With r2SCAN+U, we obtain for MnPdTeO6 (space group P-31c) a density-of-states mass of conduction electrons of 8.6 mₑ, a conduction-band effective DOS at 300 K of 6.4e+20 cm^-3, a splitting between the lowest CB and the next like-spin CB of 0.00 eV, a hole mass of 4.5 mₑ, a density of states effective mass of holes of 5.2 mₑ and a Nv at 300 K of 3e+20 cm^-3. Calculations on the hydrogen interstitial paired with a vacancy on the oxygen sublattice in rutile TiO2 with DFT-HSE06 (remark: sensitive to the host's soft mode; v_O–H_i(+3) may not be converged; the atom fills the vacancy) yield a transition level ε(+3/+1) measured from the VBM of 2.66 eV and a transition level ε(+3/+1) measured down from the CBM of 0.72 eV. With r2SCAN+rVV10, we obtain for Ge0.36P0.07Se0.51S0.06 glass (remark: a learned potential made the glass; its conductivities tend to be high) an amorphous limit of thermal conductivity (Cahill–Pohl) at 300 K of 0.33 W/m·K, a high-temperature minimum thermal conductivity (Cahill model) of 0.33 W/m·K, a longitudinal sound velocity vl of 2.58 km s⁻¹ and a transverse acoustic velocity of 1.45 km s⁻¹. Calculations on VTaC (space group R3m) with DFT-HSE06 yield a density of states N(E) averaged over approximately EF ± 0.2 eV of 0.491 states/eV per atom and a Fermi velocity averaged over the Fermi surface of 3.038 10⁵ m/s. With DFT-r2SCAN, we obtain for Ho2SiO4S (space group Pbcm) (absolute temperature 600 K) a 50% quantile of the κL-weighted phonon frequency distribution for a 100 nm grain size of 71 1/cm and a 90% quantile of the κL-weighted phonon frequency distribution for a 100 nm grain size of 342 1/cm. Calculations on Sr3BiI3 (space group Pm-3m) with r2SCAN+rVV10 yield an electric field gradient Vzz at Sr of -7.21 ×10²¹ V/m², an EFG asymmetry parameter η at the Sr site of 0.00, a magnitude of the Sr quadrupole coupling constant of 53.2 MHz, a max. NQR freq. (Sr) of 8.86 MHz, an electric field gradient Vzz at Bi of 0.00 ×10²¹ V/m² and an electric field gradient Vzz at I of -14.4 ×10²¹ V/m². With DFT-r2SCAN, we obtain for YMgCo2Ni2 (space group Imm2) an elastic stiffness constant C44 of 62.8 GPa, an elastic stiffness constant C55 of 55.8 GPa and an elastic stiffness constant C66 of 37.3 GPa. Calculations on Li2TeS (space group Cm) with rev-vdW-DF2 yield a calculated energy gap of 0.37 eV.